compound	symmetry	case	theory	remark	result
LaPt3Al2	P6/mmm	neutral Al interstitial, 36-atom cell, from the pure elements	DFT-HSE06	doubtful: it includes the strain energy of another functional's geometry	E_form 1.52 eV
Ga8SbAs7	F-43m	-	DFT-r2SCAN	-	phonon free energy at 50 K 32 meV/atom; phonon free energy at 100 K 28 meV/atom; phonon free energy at 200 K 10 meV/atom; phonon free energy at 298 K -20 meV/atom; phonon free energy at 600 K -152 meV/atom; phonon free energy at 1000 K -387 meV/atom
ZnInGaTe4	I-4	evaluated at temperature T = 600 K	r²SCAN+rVV10	-	lattice contribution to the thermal conductivity parallel to a 2.2 W/m-K; lattice thermal conductivity along the b axis 2.2 W/m-K; c-axis lattice thermal conductivity 1.8 W/m-K
NiCoFeO4	Imma	-	r²SCAN+U	-	rms displacement u_rms of Fe along [100] at T = 298 K 0.061 Å; root-mean-square displacement of iron atoms along b at 298 K 0.062 Å; 298 K rms displacement ⟨u_c²⟩^(1/2) of iron atoms 0.060 Å; rms displacement u_rms of O along [100] at T = 298 K 0.067 Å; root-mean-square displacement of oxygen atoms along b at 298 K 0.069 Å; 298 K rms displacement ⟨u_c²⟩^(1/2) of oxygen atoms 0.067 Å
amorphous Si65Ta35 oxynitride with 11% N	-	-	DFT-HSE06	a learned potential made the glass	calculated electronic band gap taking tail states into account 3.859 eV
tin telluride (SnTe)	Cmcm	-	r²SCAN+rVV10	-	L* (CIELAB colour) 84; redness (a*) 0.00; b* value -2; chroma C* 2
BaCuP	P213	-	r²SCAN shifted to the HSE06 gap	-	direct absorption coefficient at 589 nm 24 per μm; theoretical maximum power conversion efficiency of a 0.5 μm thick solar cell from direct absorption 23.4 %
AlAm3O5	I4/mcm	-	DFT-r2SCAN	-	magnetic moment 2.22 μ_B/atom